Mo2N on SiGe(110) | r2SCAN with HSE06 band edges (remark: this method failed its lab check) | electron barrier 0.75 eV | hole barrier 0.29 eV
IrGa/Si (110) Schottky contact | r2SCAN with HSE06 band edges (remark: this method failed its lab check) | electron barrier 0.58 eV | hole barrier 0.54 eV
Fm-3m LaSe(100) on C2/m HgCdO2(11-1) | r2SCAN+rVV10 with HSE06 band edges (remark: this method failed a lab check: a barrier's change between two metals on one substrate) | electron barrier -0.186 eV | hole barrier 2.04 eV
TiNi on InGaP2(110) | r2SCAN with HSE06 band edges (remark: this method failed its lab check) | electron barrier 0.57 eV | hole barrier 1.16 eV